Simulation summary

r2SCAN run on LaNi2Si (R-3m) finished: heat capacity C_v at 50 K = 28.4 J/(mol K), heat capacity C_v at 100 K = 60.4 J/(mol K), heat capacity C_v at 200 K = 84.8 J/(mol K), heat capacity C_v at 298 K = 92.4 J/(mol K), heat capacity C_v at 600 K = 97.6 J/(mol K), heat capacity C_v at 1000 K = 99.2 J/(mol K)
r2SCAN+rVV10 run on BaMnSiSe4 (P2_1/m) finished: heat capacity C_v at 50 K = 74.2 J/(mol K), heat capacity C_v at 100 K = 120.4 J/(mol K), heat capacity C_v at 200 K = 152.6 J/(mol K), heat capacity C_v at 298 K = 163.1 J/(mol K), heat capacity C_v at 600 K = 171.5 J/(mol K), heat capacity C_v at 1000 K = 173.6 J/(mol K)
r2SCAN+U run on Fe3TeO8 (P2) finished: heat capacity C_v at 50 K = 18 J/(mol K), heat capacity C_v at 100 K = 73 J/(mol K), heat capacity C_v at 200 K = 170 J/(mol K), heat capacity C_v at 298 K = 223 J/(mol K), heat capacity C_v at 600 K = 276 J/(mol K), heat capacity C_v at 1000 K = 290 J/(mol K)
r2SCAN run on Ca2NbO3N (Cmc21) finished: heat capacity C_v at 50 K = 15.4 J/(mol K), heat capacity C_v at 100 K = 52.5 J/(mol K), heat capacity C_v at 200 K = 109.2 J/(mol K), heat capacity C_v at 298 K = 136.5 J/(mol K), heat capacity C_v at 600 K = 162.4 J/(mol K), heat capacity C_v at 1000 K = 170.1 J/(mol K)